DFT results

r2SCAN+rVV10 with HSE06 band edges run on P63/mmc Zr(0001) on Fd-3m Ag2MoO4(111) (remark: this method failed a lab check: a barrier's change between two metals on one substrate) finished: n-type Schottky barrier height = 1.34 eV, p-type Schottky barrier height = 2.15 eV
r2SCAN+rVV10 run on In₂AlAsSe₃ (No. 8) finished: max. phonon frequency = 429 1/cm, frequency of the uppermost LO branch as q → 0 = 429 1/cm, mean phonon frequency = 164 1/cm, Debye temperature Θ_D based on the mean phonon frequency ⟨ω⟩ = 315 K, largest phonon band gap = 63 1/cm, phonon zero-point energy E_ZP = 30.5 meV per atom
r2SCAN+rVV10 run on C₇H₉NO₂ (No. 2) finished: splitting of the top two valence bands = 0.06 eV
DFT-r2SCAN run on WMoRh₄ (No. 12) finished: elastic modulus c44 = 182 GPa, elastic modulus c55 = 117 GPa, elastic modulus c66 = 198 GPa, elastic modulus c15 = 49.9 GPa, elastic modulus c25 = 6.3 GPa, elastic modulus c35 = -65.6 GPa